Simulation summary

FLuO [P4/nmm]
functional: r2SCAN
unit cell volume (Z = 2): 66.36 Å³

B₇CLa [P6̄m2]
functional: r2SCAN
cell volume V: 132.3 Å³
number of formula units Z: 1
volume per atom: 14.69 Å³

Lu₂Pt₅Si₂ [P4/mmm]
functional: HSEsol
volume of the conventional unit cell: 146.5 Å³
number of formula units Z: 1

BeC₄K₂O₈ [Pnma]
functional: r2SCAN
unit cell volume (60 atoms): 786.6 Å³